Computed values

| compound | symmetry | method | result |
|---|---|---|---|
| double perovskite Ba2ErBiO6 | - | DFT (PBEsol) | cell volume (40 atoms) 623.7 Å³ |
| Be2Cd2STe3 | P-4m2 | PBEsol+D3 | cell volume 196.8 Å³; number of formula units Z 1 |
| potassium bromoplatinite | P4/mmm | PET-MAD-S 1.6 (machine-learned potential) | unit-cell volume (7 atoms) 235.5 Å³ |
| bismuth manganese trioxide | R3c | PET-OMat-S (machine-learned potential) | unit cell volume (hexagonal axes, Z = 6) 387.4 Å³ |
| In2GeSiO7 | Cm | DFT (PBEsol) | unit cell volume (Z = 2) 274.5 Å³ |
| Sn(BH4)2 | C2 | r2SCAN+rVV10 | unit cell volume (22 atoms) 208.6 Å³; volume per atom 9.480 Å³ |
| Cs3Au2Cl | P4/mmm | PET-MAD-S 1.6 (machine-learned potential) | cell volume (Z = 1) 225.0 Å³ |
| V4PtGa3 | P-4m2 | DFT (PBEsol) | cell volume 109.5 Å³; number of atoms in the cell 8; volume per atom 13.69 Å³ |
| α-cristobalite silicon(IV) oxide | - | r2SCAN-L | conventional cell volume (Z = 4) 166.2 Å³; volume per atom 13.85 Å³ |
| AgCu3 | P4/nmm | EAM (force field) | unit cell volume 108.6 Å³; number of atoms in the cell 8 |
| RbCa2Mo2ReO12 | C2/c | DFT (r2SCAN) | volume of the conventional unit cell 1505 Å³; number of formula units Z 4 |
| AgAl3O5 | P-6m2 | DFT (r2SCAN) | cell volume V (9 atoms) 90.27 Å³ |
| Li3Cd | Fm-3m | PET-OMAD-S (machine-learned potential) | volume of the conventional unit cell 283.0 Å³; number of formula units Z 4 |
| BiSeI | Pnma | vdW-DF3-opt2 | unit cell volume 390.5 Å³; number of atoms in the cell 12; volume per atom 32.54 Å³ |
| Zr3VFe8 | R3m | DFT (r2SCAN) | volume of the unit cell (hexagonal axes, 36 atoms) 518.0 Å³ |
| CsCuSnO3 | Cmcm | r2SCAN+rVV10 | conventional cell volume (Z = 4) 485.0 Å³ |
| UHSe | P-6m2 | DFT (r2SCAN) | unit cell volume 54.57 Å³; number of atoms in the cell 3 |
| ScTi2N3 | Immm | rSCAN | volume of the unit cell (12 atoms) 120.3 Å³ |
| Mo3MnIn2C2 | P3m1 | PET-OMat-S (machine-learned potential) | conventional cell volume (Z = 1) 113.8 Å³ |
| Ti2Rh8Zn3InGa2 | I4/mmm | DFT (PBEsol) | cell volume (32 atoms) 442.4 Å³; volume per atom 13.83 Å³ |
| PtAl4 | R-3m | DFT (PBEsol) | unit cell volume (hexagonal axes) 235.5 Å³; number of formula units Z 3 |
| CoNiSi4 | C2/m | SevenNet-l3i5 (machine-learned potential) | unit-cell volume 311.3 Å³; number of formula units Z 4 |
| Au7P10I | P-62m | DFT (r2SCAN) | conventional cell volume 378.7 Å³; number of atoms in the cell 18; volume per atom 21.04 Å³ |
| GaAlN2 | P-6m2 | PET-OMat-S (machine-learned potential) | unit cell volume (4 atoms) 42.98 Å³ |